Calculated properties

| compound | space group | method | intrinsic resistivity at 300 K [μΩ·cm] |
|---|---|---|---|
| ordered Ta0.5Nb0.5ZrN2 | #187 | DFT-PBEsol | 24.6 |